Computed values

At the DFT-HSE06 level, O8Pb2Zr3 (space group C2/m) shows a conventional cell volume of 423.1 Å³ and a number of formula units Z of 2.